Simulation summary

Ag2CuAl (space group #99) | TM | cell volume V: 59.29 Å³ | number of formula units Z: 1 | volume per atom: 14.82 Å³
rock-salt ZrN (space group Fm-3m) | DFT-PBEsol | conventional cell volume (Z = 4): 94.49 Å³
Ag3Si2 (space group #166) | SevenNet-l3i5 (machine-learned potential) | conventional cell volume (hexagonal axes): 254.4 Å³ | number of atoms in the cell: 15
CsSc2SbTe2 (space group P-3m1) | DFT (r2SCAN) | unit-cell volume: 194.0 Å³ | number of formula units Z: 1 | volume per atom: 32.34 Å³
Sc3CoGa3Ge2 (space group #189) | MACE-MPA-0 (machine-learned potential) | conventional cell volume: 152.7 Å³ | number of formula units Z: 1
CdZnAsI (space group #156) | PET-MAD-S 1.6+D3(BJ) (machine-learned potential) | volume of the unit cell (Z = 1): 115.4 Å³ | volume per atom: 28.84 Å³
PdSi (space group P213) | DFT (r2SCAN) | volume of the conventional unit cell (8 atoms): 113.4 Å³
Nb2MnIr3 (space group #10) | DFT-PBEsol (remark: doubtful: it relaxed to a cell whose proportions differ from the given one's by over 8%) | cell volume V (6 atoms): 87.21 Å³
In3B4As3Sb4 (space group #160) | DFT-PBE | unit cell volume (hexagonal axes): 962.9 Å³ | number of formula units Z: 3
LiCr2B3 (space group #194) | DFT (r2SCAN) | unit-cell volume (Z = 2): 91.92 Å³
LiMn2GaO4 (space group #121) | MACE-MPA-0 (machine-learned potential) (remark: not the ground state) | unit-cell volume (Z = 2): 206.5 Å³ | volume per atom: 12.91 Å³
double perovskite lanthanum zinc titanate | r2SCAN+rVV10 | unit-cell volume (Z = 2): 244.8 Å³
hcp iron | MEAM (force field) | cell volume: 23.52 Å³ | number of atoms in the cell: 2 | volume per atom: 11.76 Å³
MgTi2N (space group #12) | PET-OMat-S (machine-learned potential) (remark: doubtful) | volume of the unit cell: 117.7 Å³ | number of atoms in the cell: 8
Zr2TeSe3 (space group #31) | r2SCAN+D3(BJ) | unit cell volume: 332.0 Å³ | number of atoms in the cell: 12 | volume per atom: 27.67 Å³
ScZr3Ni2 (space group #26) | DFT (r2SCAN) | volume of the unit cell (12 atoms): 225.5 Å³